[r²SCAN+U] SrMnO(BO3) (Pnma): K0 = 114 GPa
[rev-vdW-DF2] LaPtTe (#187): K0 = 88 GPa
[PET-OMat-S (machine-learned potential)] Ir2RhNi (#119): K0 = 286 GPa
[r²SCAN+U] Mg2Ta2VO8 (#15): K0 = 155 GPa
[DFT-r2SCAN] Rh4AlSi3 (#146): K0 = 217 GPa
[DFT-r2SCAN] BaCu2GaAl2 (#63): K0 = 74 GPa
[DFT-r2SCAN] Mn(BH4)2 (I41/acd): K0 = 30 GPa
[DFT-r2SCAN] Ca5Ag4Ga (#123): K0 = 41 GPa
[DFT-r2SCAN] RhBe (Pm-3m): K0 = 226 GPa
[r²SCAN+rVV10] Er(OH)2Cl (P21/m): K0 = 64 GPa
[DFT-r2SCAN] LaScIn (P4/nmm): K0 = 50 GPa
[r²SCAN+U] Li2WO4 (Fd-3m): K0 = 73 GPa